{"compound": "Ti3SnO8", "space_group": "Immm", "system": "electrons", "method": "r2SCAN + SOC", "maximum power factor per unit relaxation time (PF/τ) at room temperature [×10¹⁰ W/(m K² s)]": 12, "maximum power factor per unit relaxation time (PF/τ) at 600 K [×10¹⁰ W/(m K² s)]": 34, "maximum power factor per unit relaxation time (PF/τ) at 900 K [×10¹⁰ W/(m K² s)]": 52}
{"compound": "C26H18Br2N2Ni", "space_group": "P-1", "method": "HSE06", "calculated smallest valence-to-conduction band separation at the same k-point [eV]": 3.53, "calculated band gap with SOC [eV]": 3.49}
{"compound": "BOF", "space_group": "Cm", "method": "r2SCAN and r2SCAN+rVV10", "static k value": 3.0}
{"compound": "ZrAl3-type Pd3Mn", "system": "at 600 kelvin", "method": "r2SCAN", "remark": "metallic, and in good metals electrons carry most of the heat; by PBEsol, their part is 43 W/(m K) at 300 K; the lattice part leaves out scattering by electrons, so may be too high", "κ_ph ∥ a [W m⁻¹ K⁻¹]": 2.6, "lattice thermal conductivity along [010] [W m⁻¹ K⁻¹]": 2.6, "c-axis lattice thermal conductivity [W m⁻¹ K⁻¹]": 2.5}
{"compound": "KHBr2", "space_group": "R-3m", "method": "HSE06", "volume [Å³/atom]": 37.4}
{"compound": "Pt4Pd8Y", "space_group": "I4/mmm", "method": "r2SCAN", "ε_1 at 633 nm": -9.4, "Im(ε) at 633 nm": 19}
{"compound": "TiNb2Ta3C6", "space_group": "P-1", "system": "neutral C vacancy (next to 3 Nb and 3 Ta), 24-atom supercell", "method": "HSE12+SOC", "density of states within about 0.4 eV of the Fermi energy [states/eV per atom]": 0.246}
{"compound": "NiB2SiO6", "space_group": "R-3", "method": "GAM", "largest atomic spin magnetic moment [μ_B]": 1.596}